| Crystal | Symmetry | Theory | Remark | Result |
|---|---|---|---|---|
| Pt6Ni5Zn | Immm | PBEsol | - | magnetic moment 4.77 μB/formula unit |
| Na$_{2}$AgF$_{6}$ | P2$_{1}$/c, #14 | r2SCAN+rVV10 | the magnetic order is undecided | magnetic moment 1.00 μB/formula unit |
| sodium lutetium sulfide | R$\bar{3}$m, #166 | PBE | - | magnetic moment per formula unit 0.00 μB |
| Ti$_{12}$O$_{23}$(O$_{2}$) | Cm, #8 | r2SCAN | - | magnetic moment 0.00 μB/formula unit |
| ScMn$_{6}$Ga$_{2}$Ge$_{4}$ | P6/mmm, #191 | PBE | - | total spin moment 10.82 μB/formula unit |
| KCd$_{4}$Ga$_{5}$S$_{12}$ | P1, #1 | r2SCAN+rVV10 | - | total magnetic moment per formula unit 0.00 μB |
| TlIn$_{2}$(OH)F$_{8}$·H$_{2}$O | P2$_{1}$/m, #11 | HSE06+D3 | - | magnetic moment per formula unit 0.00 μB |
| LiAlGeN$_{2}$ | P$\bar{3}$m1, #164 | r2SCAN+rVV10 | - | net magnetic moment 0.00 μB/formula unit |
| Li$_{4}$MnO$_{3}$ | Cm, #8 | r2SCAN | - | magnetic moment 0.00 μB/formula unit |
| La$_{6}$Zn$_{4}$O$_{13}$ | P1, #1 | r2SCAN+U | - | net magnetic moment 0.00 μB/formula unit |
| HgZn$_{2}$FeS$_{4}$ | P$\bar{4}$m2, #115 | r2SCAN | - | magnetic moment per formula unit 0.00 μB |
| ThHfN$_{2}$ | R$\bar{3}$m, #166 | r2SCAN | - | total magnetic moment per formula unit 0.00 μB |